DFT results

Crystal	Symmetry	Method	E above hull [meV/atom]	Cohesive energy (E_coh) [eV/atom]	Density of states at the Fermi energy [per eV per atom]	Bare linear specific-heat coefficient γb [mJ/(mol K²)]	Mass density [g cm⁻³]	Formation enthalpy with spin-orbit coupling [eV/atom]
La2MgPd4Sn3	P-4m2	r2SCAN meta-GGA	22	4.42	0.51	12.0	8.00	-0.845
CaPtInSn	Cmc2_1	r2SCAN meta-GGA	0.0	4.17	0.29	2.68	8.60	-0.804